{"compound": "Np2NiK3O9", "space_group": "P3m1, no. 156", "method": "r2SCAN+U", "magnetic moment per formula unit [μB]": 0.00}
{"compound": "Sr3GeO5", "space_group": "I4cm, no. 108", "method": "r2SCAN", "magnetic moment per formula unit [μB]": 0.00}
{"compound": "Sn6Mn6Er", "space_group": "P6/mmm, no. 191", "method": "r2SCAN", "remark": "4f moments left out", "magnetic moment per formula unit [μB]": 0.00}
{"compound": "Mn2BeS4", "space_group": "Fd-3m, no. 227", "method": "r2SCAN", "magnetic moment per formula unit [μB]": 8.00}
{"compound": "NaBBr4", "space_group": "I-42m, no. 121", "method": "r2SCAN+rVV10", "magnetic moment per formula unit [μB]": 0.00}
{"compound": "half-Heusler LuPtSb", "space_group": "F-43m", "method": "r2SCAN+rVV10", "magnetic moment per formula unit [μB]": 0.00}
{"compound": "Sc6Se5", "space_group": "C2/m, no. 12", "method": "r2SCAN+rVV10", "magnetic moment per formula unit [μB]": 0.00}
{"compound": "Cd7MnSeTe7", "space_group": "Pmm2, no. 25", "method": "mBJ", "remark": "another spin order may be lower", "magnetic moment per formula unit [μB]": 5.00}
{"compound": "CdPb3F8", "space_group": "Pm-3m, no. 221", "method": "r2SCAN", "magnetic moment per formula unit [μB]": 0.00}
{"compound": "InScAg2Te4", "space_group": "I-4, no. 82", "method": "r2SCANh", "magnetic moment per formula unit [μB]": 0.00}
{"compound": "Au3Na2KP2", "space_group": "R-3m, no. 166", "method": "optB86b-vdW", "magnetic moment per formula unit [μB]": 0.00}
{"compound": "WAcN3", "space_group": "R3c, no. 161", "method": "r2SCAN", "magnetic moment per formula unit [μB]": 0.00}
{"compound": "Sr2MgPuS5", "space_group": "Cmc21", "method": "r2SCAN", "magnetic moment per formula unit [μB]": 4.00}
{"compound": "Ga2V8C3N3", "space_group": "P-3m1, no. 164", "method": "r2SCAN", "magnetic moment per formula unit [μB]": 0.00}
{"compound": "CdP2H6I2", "space_group": "P21/c, no. 14", "method": "r2SCAN+rVV10", "magnetic moment per formula unit [μB]": 0.00}
{"compound": "RbLiMgS2", "space_group": "I-4m2", "method": "PBE", "magnetic moment per formula unit [μB]": 0.00}
{"compound": "Hf2Si3", "space_group": "P-4m2", "method": "r2SCAN", "magnetic moment per formula unit [μB]": 0.00}
{"compound": "HgAlSiO5H", "space_group": "Pnma, no. 62", "method": "r2SCAN", "magnetic moment per formula unit [μB]": 0.00}
{"compound": "ReZrS2Te2", "space_group": "P-6m2, no. 187", "method": "PBE", "magnetic moment per formula unit [μB]": 0.31}
{"compound": "TcNbS4", "space_group": "Pm, no. 6", "method": "HSE06+D3", "magnetic moment per formula unit [μB]": 0.00}
{"compound": "AlBe2Ir", "space_group": "F-43m, no. 216", "method": "r2SCAN", "magnetic moment per formula unit [μB]": 0.00}
{"compound": "Sn2Ga2Ti", "space_group": "P4/nmm, no. 129", "method": "r2SCAN", "magnetic moment per formula unit [μB]": 0.00}
{"compound": "Ag2SrSiS4", "space_group": "I-42m", "method": "r2SCAN+rVV10", "magnetic moment per formula unit [μB]": 0.00}
{"compound": "TiKPCl", "space_group": "R3m, no. 160", "method": "TPSS", "remark": "another spin order may be lower", "magnetic moment per formula unit [μB]": 1.00}